Calculated properties

Crystal  Space group  Functional  ε_1 at 633 nm  Imaginary part of the dielectric function at 633 nm
RhCaAs  I41md  DFT (r2SCAN)  -3.3  14